Simulation summary

formula	space group	method	result
Cu$_{8}$Sb	I4/mmm, tetragonal	PET-MAD-S 1.6 (machine-learned potential)	conventional cell volume 229.7 Å³; number of atoms in the cell 18
manganese sulfide	P6$_{3}$/mmc, hexagonal	r2SCAN+rVV10	conventional cell volume (Z = 4) 135.4 Å³
Au$_{2}$AgIn	Pmmn, orthorhombic	PET-OMAD-S (machine-learned potential)	conventional cell volume (Z = 2) 142.3 Å³
Hf$_{3}$TaN	Pm$\bar{3}$m, cubic	r2SCAN+rVV10	conventional cell volume (5 atoms) 86.55 Å³
CoNiB2	Amm2	DFT (r2SCAN)	conventional cell volume 62.48 Å³; number of formula units Z 2; volume per atom 7.810 Å³
HfGa$_{2}$	I4$_{1}$/amd, tetragonal	DFT (r2SCAN)	conventional cell volume 412.3 Å³; number of formula units Z 8
Er$_{5}$Pt$_{4}$	R$\bar{3}$m, rhombohedral	DFT (r2SCAN)	conventional cell volume (hexagonal axes, 27 atoms) 599.1 Å³
Zn$_{2}$C	P$\bar{3}$m1, trigonal	hybrid DFT (HSE06)	conventional cell volume (3 atoms) 41.02 Å³
Cs2As2P	Fmmm	r2SCAN+rVV10	conventional cell volume 1510 Å³; number of formula units Z 8
NbRuCu4	F-43m	DFT (PBEsol)	conventional cell volume 298.6 Å³; number of atoms in the cell 24
KTa$_{2}$S$_{4}$	Pmm2, orthorhombic	r2SCAN+rVV10	conventional cell volume 154.3 Å³; number of formula units Z 1
BaPbZr$_{2}$O$_{6}$	I$\bar{4}$2m, tetragonal	MACE-MPA-0 (machine-learned potential)	conventional cell volume 300.1 Å³; number of atoms in the cell 20